Within r2SCAN+rVV10, Sc$_{2}$MgS$_{4}$ [C2/m, #12] is found to have a total magnetic moment of 0.00 μB per formula unit.